crystal & symmetry & functional & volume of the conventional unit cell (12 atoms) [Å³] \\
\hline
trigonal Cu9Au2Al & P-3m1, no. 164 & r2SCAN & 153.3 \\